Simulation summary

crystal; space group; functional; elastic Debye temperature [K]
BeCaO₂ (beryllium calcium oxide); I4̄2d, tetragonal; DFT-r2SCAN; 633.8
LiCdP (lithium cadmium phosphide); P6₃mc, hexagonal; DFT-PBEsol; 329.3
CaRhO6Cl; P312; DFT-PBEsol; 533.8
Pb₂HfS₄ (lead hafnium sulfide); Pbam, orthorhombic; DFT-r2SCAN; 183.2